Calculated properties

monoclinic CrMnO$_3$ (space group Cc); r²SCAN+rVV10; cell volume 195.4 Å³; number of formula units Z 4